rhombohedral Cl4 N3 Y4 Zr1 (R-3m, #166) by r2SCAN+D4, from the optical spectrum -> plasma frequency of the Drude term 3.24 eV
tetragonal In1 Mg1 Sn6 (P4/mmm, #123) by DFT (r2SCAN) -> optical dielectric constant (real part, 633 nm) -42, ε″(633 nm) 26
Mg6BeSe3Te4 (R3m) by DFT (r2SCAN) -> electron effective mass 0.22 mₑ
tetragonal Cr1 Pd3 Ti4 (P4/mmm, #123) by DFT (r2SCAN) -> calculated bandgap energy 0.00 eV
cubic Rh1 Zn1 (Pm-3m, #221) by DFT (r2SCAN) -> V/N 13.3 A^3/atom
monoclinic Al2 Au3 Mg2 (C2/m, #12) by DFT (r2SCAN) -> bandwidth of hyperbolic dispersion 0.00 eV, average interband dielectric loss factor ε″ over the 800–2500 nm band 38
PbZr2O2 (I4/mmm) by DFT (r2SCAN) (remark: the magnetic order is undecided) -> magnetic moment 0.00 μB/atom
triclinic Al2 Mg1 O24 Si10 (P1, #1) by DFT (r2SCAN) -> E_ST (electron) 1.12 eV, self-trapped electron level depth 3.19 eV, E_CBM − E_level for an electron self-trapped on magnesium 3.19 eV
orthorhombic Ge1 Si2 Ta1 W2 (Amm2, #38) by DFT (PBEsol) -> calculated bandgap energy 0.00 eV
tetragonal Al1 In2 Sb3 (I-4m2, #119), aluminum on the indium site, growth conditions giving the lowest defect formation energy by r2SCAN+rVV10 with HSE06 band edges -> formation energy at the VBM for charge state 0 0.06 eV
FeGeSi (Cmce), (201) surface, no spin by DFT (r2SCAN) -> surface energy per unit area 1.77 J m-2
cubic Ca1 Cu1 Ga1 La1 (F-43m, #216) by DFT (r2SCAN) (remark: metallic, and in good metals electrons carry most of the heat) -> electronic part of the thermal conductivity at 300 K derived from the electrical resistivity via the W–F law 16 W m⁻¹ K⁻¹, ratio of bulk modulus to shear modulus 2.07, longitudinal sound velocity 3.97 km/s, sound velocity v_T (shear mode) 2.15 km/s, mean sound speed 2.40 km/s, Debye temperature (Θ_D) 246 K, κ_ph,min 0.55 W m⁻¹ K⁻¹
Hf5Si4 (P41212), Si 2p core level, reference: silicon, in space group 227 by DFT (r2SCAN) -> binding energy with respect to E_F 98.26 eV, XPS chemical shift -0.53 eV, initial-state contribution to the binding energy shift -0.26 eV, core-level shift due to final-state effects -0.27 eV
tetragonal Mn2 Pd9 Sc1 (P4/mmm, #123) by DFT (r2SCAN) -> nearest-neighbour bond length d(Mn–Pd) 2.75 Å, Pd–Pd nearest-neighbor distance 2.76 Å, nearest-neighbour bond length d(Sc–Pd) 2.78 Å
tetragonal Be2 Ho2 O7 Si1 (P-42₁m, #113) by DFT (r2SCAN) -> r2SCAN-BTE phonon thermal conductivity at 300 K, maximised over all directions 8.83 W m⁻¹ K⁻¹
C20H13ClN2O3S (P-1) by r2SCAN+rVV10 -> avg. Bader vol. (C) 10.0 Å3, avg. Bader vol. (H) 6.3 Å3, avg. Bader vol. (O) 16.8 Å3, avg. Bader vol. (N) 8.9 Å3, avg. Bader vol. (S) 25.6 Å3, avg. Bader vol. (Cl) 30.8 Å3